Calculated properties

Q: What does r²SCAN+D3(BJ) give for Ti2Br5I (space group No. 38)?
A: The unit cell volume is 474.8 Å³ and the number of formula units Z is 2.

Task: estimate the PBE result for Li4SbTaO6 (space group No. 5).
Answer: volume of the unit cell 263.3 Å³ and number of formula units Z 2